Calculated properties

PET-OMat-S (machine-learned potential) gives orthorhombic VMoNi₁₄ [Imm2] a cell volume (32 atoms) of 355.8 Å³ and a volume per atom of 11.12 Å³.